r2SCAN+rVV10 gives Br2CdF2Tl2 (I4/mmm, no. 139) a calculated SOC-corrected minimum direct gap of 3.26 eV.